Calculated properties

Compound  Symmetry  Functional  Remark  Result
Ga2Li5NaZn  #8  PET-OMat-S (machine-learned potential)  doubtful  unit cell volume 346.0 Å³; number of formula units Z 2
Al2BH12Li3  #36  r²SCAN  -  volume of the conventional unit cell (Z = 4) 909.4 Å³
AgNiSn  #139  vdW-DF3-opt1  -  conventional cell volume 206.2 Å³; number of formula units Z 4
AuAlSeS  Pma2  vdW-DF3-opt1  -  unit cell volume (8 atoms) 186.5 Å³; volume per atom 23.31 Å³